First-principles data

Bi2Ge2Se5 [P-3m1] by HSEsol → unit-cell volume 228.9 Å³, number of formula units Z 1
Ge5Sn [P2_1] by PBEsol → conventional cell volume (Z = 2) 261.8 Å³, volume per atom 21.82 Å³
Nb7PaBa8K8S32 [Pm] by r2SCAN → cell volume (Z = 1) 1681 Å³
Cd2Dy [P6/mmm] by r2SCAN → unit-cell volume (3 atoms) 72.00 Å³, volume per atom 24.00 Å³
MoNb3S5Se3 [P3m1] by r2SCAN+D3(BJ) → unit cell volume 241.6 Å³, number of formula units Z 1
CdSiAs2 [P-42c] by r2SCAN+rVV10 → unit-cell volume 379.7 Å³, number of atoms in the cell 16
Ni4Hf3Ge2Si2 [Immm] by HSE06 → cell volume V 313.6 Å³, number of formula units Z 2
AlMnLa2O6 [P4/mmm] by PET-OMat-S (machine-learned potential) → unit-cell volume 116.4 Å³, number of formula units Z 1
Pt4TaCa2Si3 [P-4m2] by PET-OMat-S (machine-learned potential) → volume of the unit cell 182.9 Å³, number of formula units Z 1
MnCoFe2 [P4/mmm] by PBEsol → cell volume 43.30 Å³, number of formula units Z 1
Al6PAs5 [Pm] by r2SCAN → cell volume V (12 atoms) 269.3 Å³
trigonal Se by PBE+D3(BJ) → volume of the unit cell (3 atoms) 73.34 Å³
Gd4O9 [Cm] by r2SCAN+rVV10 → unit cell volume 346.8 Å³, number of atoms in the cell 26
Ag3Nb [Pm-3m] by LDA → unit cell volume (4 atoms) 66.98 Å³
CdZn2Ca3S3Se3 [P31m] by PET-OMAD-S (machine-learned potential) → unit cell volume 326.3 Å³, number of atoms in the cell 12, volume per atom 27.19 Å³
Rh3W [P6_3/mmc] by SOGGA → unit-cell volume 110.0 Å³, number of atoms in the cell 8
La4Ag2O [I4/mmm] by PBEsol → cell volume (14 atoms) 369.6 Å³
Sc2RuAu [Fm-3m] by r2SCAN → conventional cell volume (16 atoms) 284.0 Å³
Ni12Mn3Mo [P4/mmm] by r2SCAN → unit-cell volume 180.8 Å³, number of atoms in the cell 16
B1 YAs by LDA → cell volume 184.9 Å³, number of atoms in the cell 8
CaCu2Ga3 [P6/mmm] by PET-OMAD-S (machine-learned potential) → volume of the unit cell (Z = 1) 98.22 Å³
YB6 [Pm-3m] by LAK → volume of the conventional unit cell (7 atoms) 68.95 Å³
TiInYO5 [P4/mmm] by r2SCAN → conventional cell volume (16 atoms) 233.1 Å³
Ru2HfSc [Immm] by r2SCAN → conventional cell volume 132.0 Å³, number of atoms in the cell 8
Hg4Se2STe [I-42m] by r2SCAN → unit cell volume 481.6 Å³, number of formula units Z 2, volume per atom 30.10 Å³
Sr2AgTlO4 [Cmmm] by r2SCAN → volume of the conventional unit cell 250.7 Å³, number of atoms in the cell 16
VNbN2 [Ama2] by MACE-MPA-0 (machine-learned potential) → unit cell volume 312.2 Å³, number of formula units Z 8
Hf3Ti2S2Se8 [C2/m] by r2SCAN+D3(BJ) → unit cell volume 702.8 Å³, number of formula units Z 2
K3NaH2O2Cl2 [Pm] by PBEsol → volume of the unit cell (10 atoms) 193.6 Å³
Mn3Al3Si2Ge [Fmm2] by SevenNet-0 (machine-learned potential) → cell volume V 457.2 Å³, number of formula units Z 4
Ca2H13B3 [P1] by r2SCAN → volume of the conventional unit cell 194.6 Å³, number of atoms in the cell 18
Pb2CaSrO6 [I-42m] by MACE-MPA-0 (machine-learned potential) → unit cell volume (20 atoms) 297.4 Å³